Task: estimate the r2SCAN result for Mg2TaNb2O8 (P-1).
Answer: K 173 GPa

Task: estimate the r2SCAN result for LiB6O9F (Pna2_1).
Answer: K 30.9 GPa

Q: What does r2SCAN give for YBiO2S (P2_1/m)?
A: The K is 86.1 GPa.

Task: estimate the r2SCAN result for Ag2S2O7 (P-1).
Answer: K 37.8 GPa